{"formula": "CdI2-type TiCl2", "sg": "P-3m1", "xc": "harmonic phonons (r²SCAN+rVV10, with PBEsol+U's Born charges)", "most imaginary phonon (negative, or 0 if there is none) by r2SCAN [cm⁻¹]": 0, "top of the phonon spectrum by r2SCAN [cm⁻¹]": 349, "mean phonon frequency by r2SCAN [cm⁻¹]": 197, "ratio of the lowest phonon gap's upper edge to its lower (1 if there is no gap) by r2SCAN": 1.39, "zero-point energy by r2SCAN [meV per atom]": 36.6, "vibrational entropy at 298 K by r2SCAN [J/(mol K)]": 91.5, "observed": "standard entropy = 87.4 J/(mol K) (298.15 K)"}
{"formula": "VS", "sg": "P6_3/mmc", "xc": "harmonic phonons (r²SCAN, with PBEsol+U's Born charges)", "most imaginary phonon (negative, or 0 if there is none) by r2SCAN [cm⁻¹]": 0, "top of the phonon spectrum by r2SCAN [cm⁻¹]": 372, "mean phonon frequency by r2SCAN [cm⁻¹]": 243, "ratio of the lowest phonon gap's upper edge to its lower (1 if there is no gap) by r2SCAN": 1.13, "zero-point energy by r2SCAN [meV per atom]": 45.2, "vibrational entropy at 298 K by r2SCAN [J/(mol K)]": 48.4, "observed": "standard entropy = 60.7 J/(mol K) (B8, 298 K)"}